| Compound | Symmetry | Functional | Remark | Result |
|---|---|---|---|---|
| Mn3 V13 | #38 | r²SCAN | - | net moment m per formula unit 0.00 Bohr magnetons |
| double perovskite La2NiTiO6 | - | WC | other calculations of this phase find no net moment | total magnetic moment 2.0 μB/formula unit |
| Pt3In3Ge4 | Im-3m | r²SCAN | - | total moment μ_tot 0.00 μB per formula unit |
| Rh1 Sc3 Y1 | #59 | r²SCAN | - | total magnetic moment 0.00 μB/formula unit |
| VSTe | I212121 | AM05 | another spin order may be lower | net moment m per formula unit 1.00 Bohr magnetons |
| double perovskite Ba2ZnWO6 | - | r²SCAN | - | total spin moment per formula unit 0.00 μB |
| Na1 Ni1 O4 V1 | #63 | r²SCAN | - | total magnetic moment 0.00 μB/formula unit |
| Be6 Co1 Ru1 | #123 | r²SCAN | - | total spin moment 0.00 μB/formula unit |
| ZnCu3O4 | Pmm2 | r2SCAN+rVV10 | another spin order may be lower | magnetic moment per formula unit 2.34 μB |
| Bi1 Ca1 Pt1 | #216 | GGA-PBEsol | - | total spin moment 0.00 μB per formula unit |
| Ga1 Pa1 Ru2 | #225 | r²SCAN | - | magnetic moment per formula unit 0.00 μB |
| O6 Sn2 Ti1 | #8 | r²SCAN | - | total magnetic moment per formula unit 0.00 μB |